Crystal & Symmetry & Case & Functional & Remark & Result \\
\hline
TlCdMnBr5 & #15 & - & r2SCAN+U+rVV10 & - & sizes of spin moments (with spin-orbit coupling, Mn) 4.42 μB \\
lutetium pyrogermanate & #2 & Ge vacancy, 2i position, fractional coordinates 0.3, 0.33, 0.73 & HSE06 & further charges may be stable & transition level above valence band (+3/+2) 0.80 eV; transition level below conduction band (+3/+2) 4.50 eV; transition level above valence band (+2/0) 1.85 eV; transition level below conduction band (+2/0) 3.45 eV; transition level above valence band (0/-2) 2.54 eV; transition level below conduction band (0/-2) 2.77 eV \\
Y4C5(010)/Y2GeO5(20-1) & - & - & r2SCAN+rVV10 & - & shortest distance across 2.17 Å; interface dipole 0.41 eV \\
Ba(BrO3)2·H2O & C2/c & electrons & HSE06 with spin–orbit coupling & - & Seebeck coefficient at 900 K (doping 1e+18 per cm³) -745 μV/K; Seebeck coefficient at 900 K (doping 1e+19 per cm³) -546 μV/K; Seebeck coefficient at 900 K (doping 1e+20 per cm³) -348 μV/K; Seebeck coefficient at 900 K (doping 1e+21 per cm³) -154 μV/K \\
TiSnO3 & #11 & (111)-oriented surface, terminated by Sn (out of SnO) over O, O, O (out of SnO) and Ti & r2SCAN+rVV10 & - & empty surface states below conduction bottom 0.11 eV; tensile surface stress averaged over directions 0.0 N/m \\
Th2CuAuAl6 & #99 & - & r2SCAN & - & mean Bader charge (Th) 1.58 e; mean Bader charge (Cu) -2.31 e; mean Bader charge (Au) -3.24 e; mean Bader charge (Al) 0.40 e \\
KMgF3(110)/LiZnN(110) & - & - & r2SCAN+rVV10 & - & work of separation 0.865 J/m²; shortest distance across 1.76 Å; interface dipole 0.0938 eV \\
FeTe6O13 & #2 & - & r2SCAN+U & - & energy above hull 2 meV/atom; density 5.88 g/cm³; formation energy with spin-orbit coupling -1.191 eV/atom \\
K3Sc2CrSe6 & #12 & - & HSE06 & - & calculated band gap 2.00 eV \\
TiFe4Ir & #216 & +2.4% strain along [001], no Poisson relaxation & PBEsol+DMFT & - & largest lasting moment of a d shell in the paramagnet 1.205 μB; largest instantaneous moment of a d shell 2.097 μB; mass enhancement of the quasiparticles 2.709 \\
Ta4Ga2CN & P-3m1 & - & r2SCAN & metallic, and in good metals electrons carry most of the heat & bulk over shear modulus 1.93; longitudinal sound speed 5.33 km/s; transverse sound speed 2.95 km/s; mean sound speed 3.29 km/s; Debye temperature 407 K; minimum lattice thermal conductivity 1.1 W/(m K) \\
Ba3Te2O9 & P63/mmc & C on O's site, site 6h at 0.86 0.71 0.25 & r2SCAN with HSE06 band edges & - & transition level above valence band (+2/+1) 3.27 eV; transition level below conduction band (+2/+1) 1.23 eV \\
Nb2VO7 & P21/c & - & r2SCAN+U+rVV10 & - & formation energy -2.80 eV/atom \\
CuV4Te8 & #216 & - & r2SCAN+rVV10 & - & log moment slope with log volume 0.57; hydrostatic bulk modulus 55.2 GPa \\
LaGaSe2 & #26 & - & r2SCAN with spin–orbit coupling & - & valence spin splitting 2 meV; valence spin splitting coefficient α 0.08 eV Å; conduction spin splitting 23 meV \\
ReWS3Se & #156 & - & r2SCAN+rVV10 & - & density of states within about 0.2 eV of the Fermi level 0.477 states/eV per atom \\